Computed values

1. WSi₂O₆ [#15]: r2SCAN+rVV10 (remark: doubtful: it includes the strain energy of another functional's geometry) ΔEf -2.64 eV per atom